Simulation summary

We ran r2SCAN+rVV10 with HSE06 band edges on Co(Sn) in stannous telluride (Pnma, #62) and found that its zero phonon line (hole capture at charge -1) is 0.29 eV, its relaxation energy (hole capture at charge -1) is 0.13 eV, its mean phonon energy (hole capture at charge -1) is 10 meV and its classical barrier to nonradiative capture (hole capture at charge -1) is 0.05 eV.